Simulation summary

Task: estimate the r²SCAN result for Mo1 W3 (P4/mmm, #123).
Answer: mean phonon frequency ⟨ω⟩ for W atoms 158 cm⁻¹ and mean phonon frequency ⟨ω⟩ for Mo atoms 218 cm⁻¹

Q: What does r²SCAN give for Cu3 La1 S3 (P-31m, #162)?
A: The mean phonon frequency ⟨ω⟩ for La atoms is 116 cm⁻¹, the mean phonon frequency ⟨ω⟩ for Cu atoms is 104 cm⁻¹ and the mean phonon frequency ⟨ω⟩ for S atoms is 248 cm⁻¹.